DFT-HSE06 predicts that a (10-10) film of Sc3RhAl3Sn2 (about 12 Å thick (on the ordered crystal's own axes), with Lu for the outermost Sc) has a mean density of states in a window of roughly ±0.2 eV centred on EF of 0.384 states/eV per atom.
DFT-PBEsol predicts that Mg4Pt2Ag (R-3m) (-2.4% biaxial strain in the (0001) plane, other dimensions held) has a mean density of states in a window of roughly ±0.2 eV centred on EF of 0.356 states/eV per atom, an E_strain of 15.56 meV per atom and a mean in-plane stress σ∥ (positive = tensile) of -5.878 GPa.
DFT-PBEsol predicts that ZrVC (P2₁/m) (in the NbVC lattice) has a mean density of states in a window of roughly ±0.2 eV centred on EF of 0.763 states/eV per atom, a direction-averaged Drude plasma frequency of 3.856 eV and a (ρλ)_avg over directions of 10.84 10⁻¹⁶ Ω m².
HISS+SOC predicts that TaSnS₃Se (P3m1) has a mean density of states in a window of roughly ±0.2 eV centred on EF of 0.234 states/eV per atom.